[DFT-r2SCAN] K2Ag4S3 (space group C2/m, #12) (remark: without LO-TO splitting): maximum zone-center phonon frequency (no LO-TO splitting) = 260 cm-1
[DFT-PBEsol] Mg2Cd3Te5 (space group I-4m2, #119) (remark: without LO-TO splitting): maximum zone-center phonon frequency (no LO-TO splitting) = 275 cm-1
[MACE-MPA-0 (machine-learned potential)] WSiO4 (space group I41md, #109) (remark: without LO-TO splitting): maximum zone-center phonon frequency (no LO-TO splitting) = 821 cm-1
[DFT-r2SCAN] Na2Ca3Al2F14 (space group I213) (remark: without LO-TO splitting): maximum zone-center phonon frequency (no LO-TO splitting) = 638 cm-1
[r2SCAN+U] Ag3Ni(PO4)2 (space group C2/m, #12) (remark: has imaginary modes; without LO-TO splitting): maximum zone-center phonon frequency (no LO-TO splitting) = 1038 cm-1
[PET-OMat-S+D3(BJ) (machine-learned potential)] WMo2S4Te2 (space group Cm, #8), -1% strain applied along the [010] axis (remark: without LO-TO splitting): maximum zone-center phonon frequency (no LO-TO splitting) = 433 cm-1
[r2SCAN+D3(BJ)] La2ScSbTe6 (space group Cm) (remark: without LO-TO splitting): maximum zone-center phonon frequency (no LO-TO splitting) = 212 cm-1
[PET-OMat-S+D3(BJ) (machine-learned potential)] Cs3KLi2P2 (space group Pm, #6) (remark: without LO-TO splitting): maximum zone-center phonon frequency (no LO-TO splitting) = 524 cm-1